First-principles data

r²SCAN run on tetragonal SrAuIn6 intermetallic in P4/mmm, #123 finished: ε_2 at 0.5 eV excluding the intraband (Drude) term = 58, ε_2 at 0.75 eV excluding the intraband (Drude) term = 38, ε_2 at 1 eV excluding the intraband (Drude) term = 32, ε_2 at 1.25 eV excluding the intraband (Drude) term = 29, ε_2 at 1.5 eV excluding the intraband (Drude) term = 30, ε_2 at 2 eV excluding the intraband (Drude) term = 24
r²SCAN run on Sr3AlGe3 in C2/m finished: ε_2 at 0.5 eV excluding the intraband (Drude) term = 18, ε_2 at 0.75 eV excluding the intraband (Drude) term = 24, ε_2 at 1 eV excluding the intraband (Drude) term = 13, ε_2 at 1.25 eV excluding the intraband (Drude) term = 13, ε_2 at 1.5 eV excluding the intraband (Drude) term = 13, ε_2 at 2 eV excluding the intraband (Drude) term = 14
r²SCAN run on cubic Nb2WMn intermetallic in Fm-3m, #225 finished: ε_2 at 3 eV excluding the intraband (Drude) term = 17, ε_2 at 5 eV excluding the intraband (Drude) term = 16
r²SCAN run on CaRhGa6 in P4/mmm finished: ε_2 at 0.5 eV excluding the intraband (Drude) term = 62, ε_2 at 0.75 eV excluding the intraband (Drude) term = 53, ε_2 at 1 eV excluding the intraband (Drude) term = 34, ε_2 at 1.25 eV excluding the intraband (Drude) term = 26, ε_2 at 1.5 eV excluding the intraband (Drude) term = 19, ε_2 at 2 eV excluding the intraband (Drude) term = 21
r²SCAN run on ZrCo2RuB in P4/mmm finished: ε_2 at 0.5 eV excluding the intraband (Drude) term = 26, ε_2 at 0.75 eV excluding the intraband (Drude) term = 22, ε_2 at 1 eV excluding the intraband (Drude) term = 23, ε_2 at 1.25 eV excluding the intraband (Drude) term = 20, ε_2 at 1.5 eV excluding the intraband (Drude) term = 21, ε_2 at 2 eV excluding the intraband (Drude) term = 24
r²SCAN run on hexagonal scandium tungsten boride (Sc2WB6) in P6/mmm, #191 finished: ε_2 at 3 eV excluding the intraband (Drude) term = 14, ε_2 at 5 eV excluding the intraband (Drude) term = 9.6
r²SCAN run on Nb3CuAl3Si2 in P-62m finished: ε_2 at 3 eV excluding the intraband (Drude) term = 21, ε_2 at 5 eV excluding the intraband (Drude) term = 13
r²SCAN run on hexagonal Nb2PdGa3 intermetallic in P63/mmc, #194 finished: ε_2 at 0.5 eV excluding the intraband (Drude) term = 51, ε_2 at 0.75 eV excluding the intraband (Drude) term = 51, ε_2 at 1 eV excluding the intraband (Drude) term = 39, ε_2 at 1.25 eV excluding the intraband (Drude) term = 38, ε_2 at 1.5 eV excluding the intraband (Drude) term = 26, ε_2 at 2 eV excluding the intraband (Drude) term = 23
r²SCAN run on LaRuBN in P4/nmm finished: ε_2 at 3 eV excluding the intraband (Drude) term = 12, ε_2 at 5 eV excluding the intraband (Drude) term = 6.0
r²SCAN+rVV10 run on cubic strontium calcium fluoride (SrCa2F) in Fd-3m, #227 finished: ε_2 at 0.5 eV excluding the intraband (Drude) term = 109, ε_2 at 0.75 eV excluding the intraband (Drude) term = 24, ε_2 at 1 eV excluding the intraband (Drude) term = 8.0, ε_2 at 1.25 eV excluding the intraband (Drude) term = 4.0, ε_2 at 1.5 eV excluding the intraband (Drude) term = 3.8, ε_2 at 2 eV excluding the intraband (Drude) term = 4.5
r²SCAN+rVV10 run on WMoTeSeS2 in P3m1 finished: ε_2 at 0.5 eV excluding the intraband (Drude) term = 0.04, ε_2 at 0.75 eV excluding the intraband (Drude) term = 0.10, ε_2 at 1 eV excluding the intraband (Drude) term = 1.2, ε_2 at 1.25 eV excluding the intraband (Drude) term = 2.0, ε_2 at 1.5 eV excluding the intraband (Drude) term = 3.9, ε_2 at 2 eV excluding the intraband (Drude) term = 8.3
r²SCAN run on tetragonal CaY4Pd15 intermetallic in P4/mmm, #123 finished: ε_2 at 0.5 eV excluding the intraband (Drude) term = 16, ε_2 at 0.75 eV excluding the intraband (Drude) term = 3.6, ε_2 at 1 eV excluding the intraband (Drude) term = 4.7, ε_2 at 1.25 eV excluding the intraband (Drude) term = 14, ε_2 at 1.5 eV excluding the intraband (Drude) term = 13, ε_2 at 2 eV excluding the intraband (Drude) term = 13